First-principles data

compound	space group	functional	remark	total magnetization per formula unit [μB]
Heusler FeCo2Ge	-	r2SCAN+rVV10	-	6.00
Eu1 Ge2	P6/mmm, no. 191	LDA	another spin order may be lower	6.83
marcasite-type CrSb2	-	PBEsol	in its own antiferromagnetic order	0.00
As8 Cs2 Na2 P4 Si11 Sn1	Pm, no. 6	r2SCAN	-	0.00
Zr27Ti26WC54	P-1	r2SCAN	-	0.00
Fe3 Ni2	R-3m, no. 166	PBEsol	-	9.09
Cr2Ru2C	P-3m1	PBE	-	0.00
Ag1 Hf1 Se4 Y1	P4122, no. 91	HSE06	-	0.00